At the r²SCAN level, orthorhombic SnFe$_5$ (Cmmm) shows a magnetic moment per formula unit of 13.1 μB.

At the r²SCAN level, CdBe4Te5 (I-4) shows a total spin moment of 0.00 μB/formula unit.

At the r²SCAN level, GeSiSe4 (P21/c) shows a magnetic moment of 0.00 μB per formula unit.

At the r²SCAN level, LiBa2Ge3 (P6/mmm) shows a net moment of 0.00 μB/formula unit.

At the r²SCAN+U+rVV10 level, NiCo2SnO6 (P-1) shows a magnetic moment of 0.00 μB/formula unit.

At the r²SCAN level, Ti2WIn (Fm-3m) shows a total magnetization of 0.00 μB per formula unit.

At the HSE level, Sr3As4 (Fdd2) shows a magnetic moment per formula unit of 0.00 μB.

At the SOGGA11 level, β-plutonium sesquioxide (remark: other calculations of this phase find no net moment) shows a total magnetic moment of 10.0 μB/formula unit.

According to GGA-PBE, cubic Bi$_4$Pd$_4$Zr$_3$ (P-43m) has a total spin moment of 0.00 μB/formula unit.

According to r²SCAN+U+rVV10, triclinic Fe$_3$(SO$_4$)$_2$(OH)$_5$·2H$_2$O (P1) has a net magnetic moment of 0.00 μB/formula unit.

At the HSE level, NiZrW3O12 (R-3) (remark: the magnetic order is undecided) shows a net magnetic moment of 2.00 μB/formula unit.

According to PBE+U, orthorhombic CrVCdO$_4$ (Cmcm) (remark: another spin order may be lower) has a total magnetic moment per formula unit of 5.00 μ_B.

According to HSEsol, Mn2BiS (C2/m) (remark: another spin order may be lower) has a net magnetic moment of 9.29 μB/formula unit.

At the r²SCAN level, tetragonal Pd$_2$NpSi$_2$ (I4/mmm) shows a net moment per formula unit of 0.00 μB.

At the AK13 level, cubic Ga$_3$MnSr (Pm-3m) shows a net magnetic moment of 0.00 μB/formula unit.

According to r²SCAN+rVV10, hexagonal Zr$_2$InScS$_6$ (P6$_3$/mcm) has a magnetic moment of 0.00 μB per formula unit.